DFT results

Crystal & Space group & Method & Result \\
\hline
cubic NbCoNiGa & No. 216 & r2SCAN + spin-orbit coupling & Co orbital magnetic moment (spin quantization axis along [1 −1 1]) 0.046 μB; Ni orbital magnetic moment (spin quantization axis along [1 −1 1]) 0.009 μB; Co orbital magnetic moment (spin quantization axis along [110]) 0.051 μB; Ni orbital magnetic moment (spin quantization axis along [110]) 0.005 μB \\
hexagonal MoAt3 & No. 193 & r2SCAN + spin-orbit coupling & local orbital moment on Mo for spin quantisation along the c axis 0.233 μB \\